Computed values

crystal  symmetry  theory  result
CeRhAs  Pnma  r2SCAN  per-atom electron population of the occupied Ce(5d) states 2.3; normalized first moment of the occupied Ce 5d projected density of states about the VBM -2.78 eV; per-atom electron population of the occupied Ce(4f) states 1.1; normalized first moment of the occupied Ce 4f projected density of states about the VBM -0.86 eV; per-atom electron population of the occupied Rh(4d) states 8.3; normalized first moment of the occupied Rh 4d projected density of states about the VBM -2.58 eV
MgCoRhGa intermetallic  F-43m, cubic  r2SCAN  per-atom electron population of the occupied Ga(4p) states 2.7; E_F-referenced center of mass of the occupied Ga 4p partial DOS -3.53 eV
MgTiAl2  P4/mmm  r2SCAN  per-atom electron population of the occupied Ti(3d) states 3.2; E_F-referenced center of mass of the occupied Ti 3d partial DOS -1.71 eV; per-atom electron population of the occupied Al(3p) states 2.6; E_F-referenced center of mass of the occupied Al 3p partial DOS -3.33 eV
Zn2I3Br  Pmm2  r2SCAN+rVV10  per-atom electron population of the occupied Zn(3d) states 10; normalized first moment of the occupied Zn 3d projected density of states about the VBM -6.47 eV; per-atom electron population of the occupied I(5p) states 5.5; normalized first moment of the occupied I 5p projected density of states about the VBM -1.86 eV; per-atom electron population of the occupied Br(4p) states 5.6; normalized first moment of the occupied Br 4p projected density of states about the VBM -2.56 eV
Sr2Pd4CuSi3 (strontium palladium copper silicide)  P-4m2, tetragonal  r2SCAN  per-atom electron population of the occupied Pd(4d) states 9.4; E_F-referenced center of mass of the occupied Pd 4d partial DOS -3.71 eV; per-atom electron population of the occupied Cu(3d) states 9.8; E_F-referenced center of mass of the occupied Cu 3d partial DOS -2.54 eV; per-atom electron population of the occupied Si(3p) states 3.1; E_F-referenced center of mass of the occupied Si 3p partial DOS -3.09 eV
Au2ScO4  C2/c  r2SCAN  per-atom electron population of the occupied Au(5d) states 9.0; normalized first moment of the occupied Au 5d projected density of states about the VBM -4.73 eV; per-atom electron population of the occupied Sc(3d) states 1.1; normalized first moment of the occupied Sc 3d projected density of states about the VBM -4.29 eV; per-atom electron population of the occupied O(2p) states 4.9; normalized first moment of the occupied O 2p projected density of states about the VBM -4.38 eV
PaIBr6  C2/m, monoclinic  r2SCAN+rVV10  per-atom electron population of the occupied Pa(6d) states 2.6; per-atom electron population of the occupied Pa(5f) states 1.6; normalized first moment of the occupied Pa 5f projected density of states about the VBM -1.19 eV; per-atom electron population of the occupied I(5p) states 4.8; normalized first moment of the occupied I 5p projected density of states about the VBM -1.07 eV; per-atom electron population of the occupied Br(4p) states 5.1
Cs3RbHg2Cl8 (cesium rubidium mercury chloride)  P-3m1, trigonal  r2SCAN+rVV10  per-atom electron population of the occupied Cl(3p) states 5.7; normalized first moment of the occupied Cl 3p projected density of states about the VBM -0.98 eV
Ba2AuGaTe5 (barium gold gallium telluride)  Cmc21, orthorhombic  r2SCAN+rVV10  per-atom electron population of the occupied Ba(5p) states 6.0; E_F-referenced center of mass of the occupied Ba 5p partial DOS -14.07 eV; per-atom electron population of the occupied Au(5d) states 9.7; E_F-referenced center of mass of the occupied Au 5d partial DOS -4.56 eV; per-atom electron population of the occupied Ga(4s) states 1.2; E_F-referenced center of mass of the occupied Ga 4s partial DOS -7.58 eV
Y3Cu intermetallic  P4/mmm, tetragonal  r2SCAN  per-atom electron population of the occupied Y(4d) states 2.1; E_F-referenced center of mass of the occupied Y 4d partial DOS -1.19 eV; per-atom electron population of the occupied Cu(3d) states 9.7; E_F-referenced center of mass of the occupied Cu 3d partial DOS -3.10 eV
C14H18Br2N2O2  P21/c  r2SCAN+rVV10  per-atom electron population of the occupied N(2p) states 3.5; normalized first moment of the occupied N 2p projected density of states about the VBM -5.91 eV; per-atom electron population of the occupied Br(4p) states 5.1; normalized first moment of the occupied Br 4p projected density of states about the VBM -2.00 eV
Ba2GdBiO6  C2/m  r2SCAN  per-atom electron population of the occupied Bi(6s) states 1.0; normalized first moment of the occupied Bi 6s projected density of states about the VBM -8.16 eV; per-atom electron population of the occupied Bi(6p) states 1.1; normalized first moment of the occupied Bi 6p projected density of states about the VBM -3.57 eV; per-atom electron population of the occupied O(2p) states 5.1; normalized first moment of the occupied O 2p projected density of states about the VBM -1.41 eV
Np2AsH2Se  P-3m1  r2SCAN  per-atom electron population of the occupied Np(6d) states 2.3; per-atom electron population of the occupied Np(5f) states 4.1; E_F-referenced center of mass of the occupied Np 5f partial DOS -0.70 eV; per-atom electron population of the occupied As(4s) states 1.4; E_F-referenced center of mass of the occupied As 4s partial DOS -10.11 eV; per-atom electron population of the occupied As(4p) states 3.5
LiPbLaCl6 (lithium lead lanthanum chloride)  P-31c, trigonal  r2SCAN+rVV10  per-atom electron population of the occupied Cl(3p) states 5.5; normalized first moment of the occupied Cl 3p projected density of states about the VBM -1.71 eV
C8H12CuN6O4  P-1  r2SCAN+rVV10  per-atom electron population of the occupied Cu(3d) states 9.3; normalized first moment of the occupied Cu 3d projected density of states about the VBM -2.29 eV; per-atom electron population of the occupied C(2p) states 2.8; normalized first moment of the occupied C 2p projected density of states about the VBM -5.90 eV; per-atom electron population of the occupied O(2p) states 4.5; normalized first moment of the occupied O 2p projected density of states about the VBM -4.73 eV
Y2Pd4InSi3 (yttrium palladium indium silicide)  P-4m2, tetragonal  r2SCAN  per-atom electron population of the occupied In(5p) states 2.2; E_F-referenced center of mass of the occupied In 5p partial DOS -3.58 eV; per-atom electron population of the occupied Si(3p) states 2.9; E_F-referenced center of mass of the occupied Si 3p partial DOS -3.44 eV
RbMnRu2O8 (rubidium manganese ruthenium oxide)  P-1, triclinic  r2SCAN  per-atom electron population of the occupied O(2p) states 4.8; normalized first moment of the occupied O 2p projected density of states about the VBM -4.33 eV
AgHg2InSe4 (silver mercury indium selenide)  I-42m, tetragonal  r2SCAN+rVV10  per-atom electron population of the occupied Ag(4d) states 9.8; E_F-referenced center of mass of the occupied Ag 4d partial DOS -3.25 eV; per-atom electron population of the occupied Hg(5d) states 10; E_F-referenced center of mass of the occupied Hg 5d partial DOS -6.75 eV; per-atom electron population of the occupied In(5s) states 1.0; E_F-referenced center of mass of the occupied In 5s partial DOS -6.50 eV
YTe5 (yttrium telluride)  Cmcm, orthorhombic  r2SCAN+rVV10  per-atom electron population of the occupied Y(4d) states 2.1; per-atom electron population of the occupied Te(5s) states 1.9; E_F-referenced center of mass of the occupied Te 5s partial DOS -10.84 eV; per-atom electron population of the occupied Te(5p) states 4.1; E_F-referenced center of mass of the occupied Te 5p partial DOS -2.43 eV
CaMg2Cl6·12H2O  R-3  r2SCAN+rVV10  per-atom electron population of the occupied O(2p) states 5.1; normalized first moment of the occupied O 2p projected density of states about the VBM -3.46 eV; per-atom electron population of the occupied H(1s) states 0.4; normalized first moment of the occupied H 1s projected density of states about the VBM -6.39 eV; per-atom electron population of the occupied Cl(3p) states 5.7; normalized first moment of the occupied Cl 3p projected density of states about the VBM -0.49 eV
Zr2Co2Ge (zirconium cobalt germanide)  C2/c, monoclinic  r2SCAN  per-atom electron population of the occupied Zr(4d) states 3.1; E_F-referenced center of mass of the occupied Zr 4d partial DOS -2.31 eV; per-atom electron population of the occupied Co(3d) states 7.9; E_F-referenced center of mass of the occupied Co 3d partial DOS -2.22 eV; per-atom electron population of the occupied Ge(4s) states 1.4; E_F-referenced center of mass of the occupied Ge 4s partial DOS -9.58 eV
SrSiH  R-3m  r2SCAN  per-atom electron population of the occupied Si(3p) states 3.2; E_F-referenced center of mass of the occupied Si 3p partial DOS -3.58 eV; per-atom electron population of the occupied H(1s) states 1.6; E_F-referenced center of mass of the occupied H 1s partial DOS -3.88 eV
TiCuGaAl intermetallic  Pmmm, orthorhombic  r2SCAN  per-atom electron population of the occupied Ga(4p) states 2.5; E_F-referenced center of mass of the occupied Ga 4p partial DOS -3.50 eV; per-atom electron population of the occupied Al(3p) states 2.3; E_F-referenced center of mass of the occupied Al 3p partial DOS -3.73 eV
YCu4Ge2 (yttrium copper germanide)  Cmmm, orthorhombic  r2SCAN  per-atom electron population of the occupied Ge(4p) states 3.3; E_F-referenced center of mass of the occupied Ge 4p partial DOS -3.73 eV